First-principles data

formula	symmetry	system	method	specific surface energy [J/m2]
Mn$_{2}$LuO$_{5}$	#55	(100) slab	r2SCAN	1.20